First-principles data

Calculations on (HfO$_2$)$_{0.733}$(Sc$_2$O$_3$)$_{0.111}$(ZrO$_2$)$_{0.156}$ glass with r2SCAN with HSE06's shift (remark: a learned potential made the glass) yield a calculated Tauc gap of 5.438 eV and a refractive index at 633 nm of 2.099.
With PBEsol+DMFT, we obtain for ScCo4Zn (space group F-43m) a largest lasting moment of a d shell in the paramagnet of 0.562 μB and a largest instantaneous moment of a d shell of 1.510 μB.
With r2SCAN, we obtain for SrZn$_2$Si$_2$ (space group P4/nmm) an electrons per atom (filled shells, Zn 3d) of 9.9, a band centre from the Fermi level (filled shells, Zn 3d) of -7.87 eV, an electrons per atom (filled shells, Si 3p) of 3.8 and a band centre from the Fermi level (filled shells, Si 3p) of -3.04 eV.
With HSEsol, we obtain for hexagonal CeCo3B2 (space group P6/mmm, hexagonal) an energy of formation of -0.31 eV/atom.
With r2SCAN, we obtain for BaRhAgSn$_2$ (space group I$\bar{4}$m2) an electrons per atom (filled shells, Ba 5p) of 6.0, a band centre from the Fermi level (filled shells, Ba 5p) of -13.65 eV, an electrons per atom (filled shells, Rh 4d) of 8.6, a band centre from the Fermi level (filled shells, Rh 4d) of -1.90 eV, an electrons per atom (filled shells, Ag 4d) of 9.8 and a band centre from the Fermi level (filled shells, Ag 4d) of -5.35 eV.
Calculations on CrNiPt (space group Imm2) with r2SCAN yield an energy of formation of -0.21 eV/atom.
Calculations on DyNiGa (space group Pnma) with r2SCAN yield an elastic constant (C11) of 142 GPa, an elastic constant (C12) of 48.4 GPa, an elastic constant (C13) of 78.6 GPa, an elastic constant (C22) of 171 GPa, an elastic constant (C23) of 103 GPa and an elastic constant (C33) of 140 GPa.
Calculations on hexagonal CeCu2Al3 (space group P6/mmm, hexagonal) with LDA yield a volume of 16.2 Å³/atom.
With r2SCAN+U, we obtain for ErMnO3 (space group Pnma) (at 300 K) a lattice thermal conductivity (a) of 4.6 W/(m K), a lattice thermal conductivity (b) of 5.6 W/(m K) and a lattice thermal conductivity (c) of 5.2 W/(m K).
Calculations on Cs$_2$BaHgF$_6$ (space group Fm$\bar{3}$m) with r2SCAN shifted to the HSE06 gap yield an onset of direct absorption at 10 per μm of 5.95 eV, a direct absorption at 589 nm of 0.00 per μm and an efficiency of an ideal solar cell 0.5 μm thick by direct absorption of 0.0 %.
With r2SCAN+U, we obtain for Li$_5$NiCl$_8$ (space group Cmmm) an energy above hull of 46 meV/atom and a density of 2.38 g/cm³.
With r2SCAN, we obtain for RuAuNi$_4$Si$_6$ (space group Pmm2) a bulk modulus of 177 GPa.